Calculated properties

With r²SCAN+rVV10, we obtain for the (210) facet of SrCuGa intermetallic [P2_13] an E_vac − EF of 3.42 eV.
With PET-OMat-S (machine-learned potential), we obtain for L12 NbRh3 a lowest ω_opt(Γ) (< 0 if imaginary) of 145.6 cm-1.
Calculations on Mg on Zr's site next to a vacancy of O in monoclinic ZrO2 [P21/c] with r2SCAN yield a relative energy of the most stable configuration found at 4.91 Å separation (q = 0, closest pair set to zero) of 0.88 eV and a relative energy of the most stable configuration found at 5.02 Å separation (q = 0, closest pair set to zero) of 0.96 eV.
With r²SCAN + SOC, we obtain for CB electrons in hafnium nickel gallium antimonide (Hf2Ni2GaSb) [I-42d] (remark: The undoped crystal's own electrons and holes change the coefficient by 10 μV/K or more up to 10¹⁸ per cm³ at 600 K and up to 10¹⁹ at 900 K, and the second set's often at heavier doping and lower temperature too. Those values hang on the gap, and on giving electrons and holes the same relaxation time. HSE06 gives these bands a gap of 0.50 eV) a Seebeck coefficient at room temperature and a carrier concentration of 1e+18 cm⁻³ of -534 μV K⁻¹, a Seebeck coefficient at room temperature and a carrier concentration of 1e+19 cm⁻³ of -341 μV K⁻¹, a Seebeck coefficient at room temperature and a carrier concentration of 1e+20 cm⁻³ of -173 μV K⁻¹ and a Seebeck coefficient at room temperature and a carrier concentration of 1e+21 cm⁻³ of -47 μV K⁻¹.